Simulation summary

According to r2SCAN meta-GGA, PtPd₃ (No. 65) has a cell volume (Z = 2) of 120.2 Å³.
At the r2SCAN meta-GGA level, Sr₄MgZnSb₄ (No. 8) shows a cell volume of 667.8 Å³, a number of formula units Z of 2 and a volume per atom of 33.39 Å³.
At the rVV10 level, Al2Ge4O11 (P-1) shows a cell volume (17 atoms) of 237.7 Å³.
According to DFT (PBEsol), K8AgAuBr6 (Immm) has a cell volume (Z = 2) of 1146 Å³.
At the r2SCAN meta-GGA level, Fe3PdB2 (Fmm2) shows a cell volume (Z = 4) of 237.7 Å³.
At the DFT (PBEsol) level, HfNb₂V₃N₆ (No. 149) shows a cell volume of 117.5 Å³ and a number of formula units Z of 1.
At the r2SCAN meta-GGA level, Mg₂Sn₂SbPAs₂ (No. 1) shows a cell volume of 456.0 Å³ and a number of atoms in the cell of 16.
According to rVV10, CSe2 (Pa-3) has a cell volume (12 atoms) of 347.3 Å³ and a volume per atom of 28.94 Å³.